Formula  Symmetry  Theory  Result
VW2Mo  Immm  DFT (r2SCAN)  energy above hull 7 meV/atom; cohesive energy 6.65 eV/atom; states at Fermi level 0.43 per eV per atom; unenhanced Sommerfeld coefficient 4.04 mJ/(mol K²); density 14.09 g/cm³; formation energy with spin-orbit coupling -0.086 eV/atom
La₂Ni₂Al  #15  DFT (r2SCAN)  energy above hull 15 meV/atom; cohesive energy 4.56 eV/atom; states at Fermi level 0.70 per eV per atom; unenhanced Sommerfeld coefficient 8.20 mJ/(mol K²); density 6.73 g/cm³